Calculated properties

Calculations on Cs2SnBr4I2 [I4/mmm] with BLYP yield a unit cell volume of 851.7 Å³, a number of atoms in the cell of 18 and a volume per atom of 47.32 Å³.
With r²SCAN+rVV10, we obtain for Cs2AgYCl6 [Fm-3m] a unit cell volume of 1199 Å³ and a number of formula units Z of 4.
With r²SCAN, we obtain for La32SbN31 [Pm-3m] a unit cell volume (64 atoms) of 1226 Å³ and a volume per atom of 19.16 Å³.
Calculations on the Mg-Pt compound Mg2Pt [C2/c] with GGA-PBEsol yield a unit cell volume (12 atoms) of 199.4 Å³ and a volume per atom of 16.61 Å³.
Calculations on BaSrPt2O6 (barium strontium platinum oxide) [P3m1] with r²SCAN yield a unit cell volume of 151.6 Å³ and a number of atoms in the cell of 10.
Calculations on ScTeCl [Pmmn] with r²SCAN+rVV10 yield a unit cell volume of 171.6 Å³ and a number of atoms in the cell of 6.
With r²SCAN+rVV10, we obtain for PaOTe [P4/nmm] a unit cell volume (Z = 2) of 130.8 Å³.
Calculations on Ti2Si5 (titanium silicide) [P4/mbm] with r²SCAN yield a unit cell volume of 204.3 Å³ and a number of formula units Z of 2.
With WC, we obtain for CsLiZnO2 (cesium lithium zinc oxide) [I-4m2] a unit cell volume (Z = 2) of 149.7 Å³ and a volume per atom of 14.97 Å³.
Calculations on the W-Fe compound W3Fe [Cmmm] with GGA-PBEsol yield a unit cell volume (Z = 2) of 116.5 Å³.
With r²SCAN, we obtain for the Mn-Au compound MnAu3 [Pm-3m] a unit cell volume of 68.52 Å³ and a number of formula units Z of 1.
With r²SCAN, we obtain for V2PdCuS4 [P-3m1] a unit cell volume of 127.4 Å³ and a number of formula units Z of 1.
Calculations on Zn2NCl [R3m] with PET-OMAD-S+D3(BJ) (machine-learned potential) yield a unit cell volume (hexagonal axes) of 188.1 Å³ and a number of atoms in the cell of 12.
With LDA, we obtain for Sc2YN3 (scandium yttrium nitride) [P-3m1] a unit cell volume of 71.29 Å³, a number of formula units Z of 1 and a volume per atom of 11.88 Å³.
With r²SCAN, we obtain for Hf2TlB3 (hafnium thallium boride) [P-6m2] a unit cell volume (12 atoms) of 159.7 Å³.
Calculations on the Zr-Pt-Ag compound Zr8Pt3Ag [P4/mmm] with r²SCAN yield a unit cell volume (Z = 1) of 243.8 Å³ and a volume per atom of 20.32 Å³.
With optB86b-vdW, we obtain for Bi2Ge3Te6 [R3m] a unit cell volume (hexagonal axes, Z = 3) of 1007 Å³ and a volume per atom of 30.53 Å³.
With r²SCAN, we obtain for CoAuCu4Sn6 [P-3m1] a unit cell volume of 226.4 Å³, a number of atoms in the cell of 12 and a volume per atom of 18.87 Å³.
With GGA-PBE, we obtain for MgTi10H8 (magnesium titanium hydride) [I4/mmm] a unit cell volume (38 atoms) of 409.6 Å³.
With PET-OMAD-S (machine-learned potential), we obtain for ScGaAl2N4 (scandium gallium aluminum nitride) [Pm] a unit cell volume of 92.66 Å³ and a number of formula units Z of 1.
Calculations on CaPbHgO2Cl2 [Cm] with WC yield a unit cell volume of 284.3 Å³ and a number of formula units Z of 2.
With r²SCAN+rVV10, we obtain for BaCuCl3 [P21/c] a unit cell volume (20 atoms) of 510.8 Å³.
With r²SCAN, we obtain for CaIr2SiGe [I4mm] a unit cell volume (10 atoms) of 172.7 Å³.
With r²SCAN, we obtain for MgBeSi [P4/nmm] a unit cell volume of 89.52 Å³ and a number of atoms in the cell of 6.